Q: What does PBEsol+DMFT give for Zr2Mn2GaGeC2 in P-6m2, hexagonal (1 + 1 superlattice)?
A: The largest persistent d-electron local moment in the paramagnet is 0.968 μ_B, the maximum short-time (τ = 0) d-shell moment is 2.116 μ_B and the quasiparticle mass enhancement 1/Z is 2.134.

Q: What does r²SCAN give for Sc2Te3 in R-3, rhombohedral?
A: The minimum optical phonon frequency ω_min at the Γ point (imaginary modes negative) is 75.43 cm⁻¹, the κl,avg (300 K) is 3.322 W/mK, the 300 K lattice thermal conductivity (LTC) transverse to the c axis is 3.579 W/mK, the κL along the c axis at room temperature is 2.808 W/mK and the orientation-averaged phonon thermal conductivity at room temperature for isotopically pure material is 3.367 W/mK.

Q: What does HSE06+SOC give for the junction between Zn0.0625Cd0.9375S0.6875Se0.3125 and Cd0.1875Mg0.8125Se on a (001) InP substrate?
A: The CBO (Cd0.1875Mg0.8125Se − Zn0.0625Cd0.9375S0.6875Se0.3125) is 0.889 eV, the VBO (Zn0.0625Cd0.9375S0.6875Se0.3125 − Cd0.1875Mg0.8125Se) is 0.294 eV, the calculated band gap Eg of Zn0.0625Cd0.9375S0.6875Se0.3125 is 1.829 eV and the calculated band gap Eg of Cd0.1875Mg0.8125Se is 3.011 eV.

Q: What does r²SCAN give for MnNi3Ga in C2/c, monoclinic?
A: The second-order elastic constant C46 is -27.0 GPa.

Q: What does r²SCAN give for Zr in P63/mmc, hexagonal?
A: The Drude plasma energy ħΩ_p is 4.75 eV, the square root of the mean-square Fermi velocity is 3.89 ×10⁵ m/s, the product of resistivity and mean free path is 8.92 ×10⁻¹⁶ Ω m², the min. plasma freq. is 4.02 eV, the ωp,max is 5.08 eV and the electrical resistivity times electron mean free path (ρ·λ) for transport along the best axis is 7.71 ×10⁻¹⁶ Ω m².

Q: What does r2SCAN+rVV10 shifted to the HSE06 gap give for Ca5Po4Se in Immm, orthorhombic?
A: The static refractive index n(0) is 2.54, the optical dielectric constant is 6.45, the refractive index at a wavelength of 589 nm is 2.77, the static electronic birefringence is 0.007, the optical anisotropy Δn (589 nm) is 0.010 and the photon energy at which the direct absorption coefficient reaches 1 μm⁻¹ is 3.05 eV.

Task: estimate the r2SCAN+rVV10 result for Ba2Au4InBi3 in P-4m2, tetragonal.
Answer: Drude plasma energy ħΩ_p 3.61 eV, square root of the mean-square Fermi velocity 6.23 ×10⁵ m/s, product of resistivity and mean free path 24.6 ×10⁻¹⁶ Ω m², min. plasma freq. 2.07 eV, ωp,max 4.17 eV and electrical resistivity times electron mean free path (ρ·λ) for transport along the best axis 18.8 ×10⁻¹⁶ Ω m²

Task: estimate the r2SCAN+rVV10 result for Al(001) on N-ended TaN(10−12) (tungsten carbide structure) (remark: this method failed its lab check).
Answer: interface separation energy 2.74 J m⁻², Wad (capped at 2γ_metal) 2.39 J m⁻² and contact angle 0 deg

Task: estimate the r²SCAN result for Ga4Al12GeAs15 in R3m, rhombohedral.
Answer: density ρ 4.07 g cm⁻³, E_coh per atom 3.68 eV per atom and N(EF) 0.193 per eV per atom

Task: estimate the r2SCAN+rVV10 result for C36H34N2NiO6 in P-1, triclinic.
Answer: valence-band effective DOS at room temperature 5.1e+20 cm⁻³, E(VB) − E(VB−1) in the spin channel of the valence-band maximum 0.00 eV and magnitude of the VBM offset between spin channels 0.00 eV

Q: What does HSE06+SOC give for electron carriers in AgCuGa2Te2Se2 in C2, monoclinic?
A: The peak τ-scaled power factor σS²/τ at room temperature is 1.8 ×10¹⁰ W/(m K² s), the peak τ-scaled power factor σS²/τ at 600 K is 6.6 ×10¹⁰ W/(m K² s) and the peak τ-scaled power factor σS²/τ at 900 K is 15 ×10¹⁰ W/(m K² s).

Q: What does r²SCAN give for γ-Er2Si2O7?
A: The splitting of the top two valence bands is 0.00 eV.

Q: What does GGA-PBEsol give for Ba2Pd2SiGe5 in Amm2, orthorhombic (+1.2% shear strain between [010] and [100])?
A: The near-Fermi-level density of states (DOS, window half-width ≈ 0.2 eV) is 0.352 states/eV per atom, the energy difference ΔE with respect to the unstrained lattice is 0.173 meV per atom and the shear stress is 0.318 GPa.

Q: What does r2SCAN+D3(BJ) give for C6H4N2Se in P21/c, monoclinic (at 3 GPa) (remark: without LO-TO splitting)?
A: The highest Γ-point phonon frequency is 3235 cm⁻¹.

Q: What does r2SCAN+rVV10 give for the CuZn (110)/Zr-terminated Zr2SnC (0001) (211 MAX type) interface?
A: The interface separation energy is 3.64 J m⁻², the Wad (capped at 2γ_metal) is 3.23 J m⁻², the contact angle is 0 deg and the interfacial separation is 2.35 angstrom.

Q: What does r2SCAN+rVV10 give for WAs2Te2 in P3m1, trigonal (temperature: 300)?
A: The largest eigenvalue of κ_lat (r2SCAN, phonon BTE, T = 300 K) is 24.66 W/mK, the directionally averaged lattice thermal conductivity κl at room temperature for a monoisotopic composition (Peierls–Boltzmann equation, r2SCAN) is 16.75 W/mK, the Γ_4ph/Γ_total of heat-carrying phonons at room temperature (r2SCAN, BTE) is 11.0 %, the mean free path above which phonons carry half of the heat at room temperature (Boltzmann transport, r²SCAN) is 66.6 nm, the r2SCAN phonon thermal conductivity in the a direction at room temperature from Boltzmann transport theory is 24.66 W/mK and the lattice contribution to the thermal conductivity along b at room temperature (Boltzmann transport, r2SCAN meta-GGA) is 24.66 W/mK.

Q: What does SevenNet-0 (machine-learned potential) give for V3CoNi2Si3 in P3m1, trigonal?
A: The minimum optical phonon frequency ω_min at the Γ point (imaginary modes negative) is 27.99 cm⁻¹.

Task: estimate the HSE result for CuTe2I in P21/c.
Answer: calculated smallest direct gap 1.59 eV, calculated band gap in the presence of spin-orbit coupling 1.38 eV and calculated lowest direct bandgap including spin-orbit interaction 1.48 eV
When CuTe2I (P21/c) is measured, the optical gap is 1.2 eV (single crystal, 298 K, spectral reflectance).

Task: estimate the r²SCAN result for LaSi2 in P6/mmm, hexagonal.
Answer: interband ε2 at 0.5 eV 35, interband ε2 at 0.75 eV 38, interband ε2 at 1 eV 43, interband ε2 at 1.25 eV 39, interband ε2 at 1.5 eV 23 and interband ε2 at 2 eV 14

Task: estimate the r²SCAN result for the (0001) surface of Li4Sn in R-3m.
Answer: surface energy 0.52 J m⁻²

Task: estimate the r²SCAN result for BaAg6O4 in Pnna, orthorhombic.
Answer: energy above the convex hull 0.0 meV per atom, E_coh per atom 3.47 eV per atom and density ρ 7.30 g cm⁻³

Task: estimate the r²SCAN result for Ag2(NH3)(N5)2 in P21/c.
Answer: second-order elastic constant C44 6.9 GPa, second-order elastic constant C55 6.6 GPa, second-order elastic constant C66 17.1 GPa, second-order elastic constant C15 2.0 GPa, second-order elastic constant C25 2.0 GPa and second-order elastic constant C35 -1.2 GPa

Task: estimate the r²SCAN result for HfTi2ZnN in P4/mmm, tetragonal.
Answer: (ρλ)_max (worst transport axis) 17.8 ×10⁻¹⁶ Ω m² and charge-current spin polarization Pj -50 %

Task: estimate the GGA-PBEsol result for NbAuAl2 in P4/mmm, tetragonal.
Answer: near-Fermi-level density of states (DOS, window half-width ≈ 0.2 eV) 0.369 states/eV per atom, Fermi-surface average of vF 4.984 10⁵ m/s, G_VRH 42.41 GPa, polycrystalline Young's modulus (Hill) 116.3 GPa, elastic stiffness c11 251.3 GPa and elastic stiffness c12 82.02 GPa

Task: estimate the r²SCAN result for LaAu in Pnma, orthorhombic.
Answer: small-sphere absorption in water over the 400–700 nm range 29 μm²/μm³ and small-sphere absorption in water over the 700–1350 nm range 5.2 μm²/μm³

Task: estimate the r²SCAN result for the (011) face of CuGaSeS in I212121, orthorhombic (terminated by S over Ga, from the bulk band edges).
Answer: surface electron affinity (EA) 4.45 eV

Task: estimate the r²SCAN result for ScRuSb2 in P4/nmm.
Answer: hyperbolic bandwidth 0.00 eV and mean ε2 over 800–2500 nm (interband only, no Drude term) 40

Q: What does GW (G0W0 from r2SCAN) give for Ba4SbAsO in I4mm?
A: The calculated band gap Eg is 1.54 eV.

Q: What does r²SCAN give for CaZn2Si2O7·H2O in Aea2, orthorhombic?
A: The RMS atomic displacement (H, a axis, 298 K) is 0.179 angstrom, the b-axis RMS displacement of H at 298 K is 0.174 angstrom, the rms displacement of H along c at 298 K is 0.150 angstrom, the RMS atomic displacement (Si, a axis, 298 K) is 0.071 angstrom, the b-axis RMS displacement of Si at 298 K is 0.075 angstrom and the rms displacement of Si along c at 298 K is 0.070 angstrom.

Q: What does G0W0 from r2SCAN give for Ni2BeSi in Fm-3m, cubic?
A: The inelastic lifetime τ of 2 eV electrons in the G0W0 approximation is 6.8 fs, the G₀W₀ IMFP for 2 eV electrons is 7.3 nm, the G₀W₀ IMFP for 5 eV electrons is 2.7 nm, the inelastic lifetime τ of 2 eV holes in the G0W0 approximation is 5.5 fs and the inelastic mean free path (IMFP) of 2 eV holes from G₀W₀ is 1.3 nm.

Q: What does r²SCAN give for CaLaIn4 in Imm2, orthorhombic?
A: The near-Fermi-level density of states (DOS, window half-width ≈ 0.2 eV) is 0.509 states/eV per atom.

Task: estimate the r²SCAN result for CaS3O10 in P21/c, monoclinic.
Answer: hole eff. mass (10° from bc-plane normal) 5.9 m0 and hole effective mass along the b axis 10 m0